| formula | symmetry | method | volume in the random-phase approximation [Å3/atom] |
|---|---|---|---|
| trigonal LaNa3O3 | P-31m, no. 162 | the RPA on the volume (on PBEsol's orbitals) | 15.86 |